Calculated properties

Sr2Eu(AsO4)2 in R-3m by r²SCAN -> mean Bader basin volume (Sr) 16.1 Å³, mean Bader basin volume (Eu) 18.5 Å³, mean Bader basin volume (As) 7.4 Å³, mean Bader basin volume (O) 14.4 Å³
Yb3O4Br in Cmcm by r²SCAN -> magnetisation 0.27 T